Computed values

| Crystal | Space group | System | Theory | Result |
|---|---|---|---|---|
| Al4GaN5 | Immm | -2.4% biaxial strain in the (001) plane | r²SCAN+D4 | lowest optical phonon at the zone centre (negative if imaginary) 182.9 cm⁻¹; mean electronic relative permittivity 5.000; long-wavelength refractive index (mean over directions) 2.236 |
| PtSeTe | P-3m1 | - | rVV10 | lowest optical phonon at the zone centre (negative if imaginary) 34.38 cm⁻¹ |